DFT results

Formula  Space group  Theory  Remark  Magnetic moment [μB/formula unit]
lanthanum chromium hydride LaCrH6  No. 166  WC  not the ground state  3.00